DFT results

Calculations on Sn-site In in Ga₂SnBi₂ in I4/mmm (1 in 5) with HSE06 yield a substitutional energy of -0.12 eV.
Calculations on As-site P (next to 2 Al and 2 B) in Al₃B₂As₅ in Cm (1 in 25) with PBEsol (remark: doubtful: the cell isn't fully relaxed) yield a substitutional energy of -0.28 eV.
With r2SCAN+SOC, we obtain for Sn substituting for Ga (site 2 of 3) in Ca2Au3Ga4Al in C222 (1 in 12) (remark: doubtful: it includes the strain energy of another functional's geometry) a substitutional energy of 0.32 eV.
Calculations on W-site Ru in scheelite-type BaWO₄ in I4₁/a (1 in 8) with HSE06 (remark: doubtful: two programs disagree under PBEsol) yield a substitutional energy of 6.38 eV.
Calculations on As substituting for Se in CdSe in Fm-3m (1 in 27) with r2SCAN yield a substitutional energy of 1.99 eV.
Calculations on Si substituting for In in Ni3In in P63/mmc (1 in 6) with PET-OMat-S (machine-learned potential) yield a substitutional energy of -1.01 eV.
With r2SCAN, we obtain for Pt-site Co (site 1 of 2) in Ti₆Pt₇Al₁₆ in Fm3̄m (1 in 7) a substitutional energy of 1.49 eV.
With HSE06, we obtain for Hg-site Nb in stannite-type Cu₂HgGeS₄ (1 in 5) (remark: doubtful: it includes the strain energy of another functional's geometry) a substitutional energy of 0.23 eV.
Calculations on I substituting for Te (site 3 of 4) in TaMo3S4Te4 in Pm (1 in 8) with rev-vdW-DF2 (remark: doubtful: it includes the strain energy of another functional's geometry) yield a substitutional energy of -0.43 eV.
With SCAN, we obtain for N-site P in CuNO₃ in R3̄c (1 in 8) (remark: doubtful: it includes the strain energy of another functional's geometry) a substitutional energy of -5.66 eV.
Calculations on Au-site Si in AuIn₂ in Fm3̄m (1 in 8) with PET-OMat-S (machine-learned potential) yield a substitutional energy of 1.45 eV.
With r2SCAN, we obtain for Ge-site Ga (site 1 of 2) in SrLaRu₂Ge₂ in P4mm (1 in 8) a substitutional energy of 0.42 eV.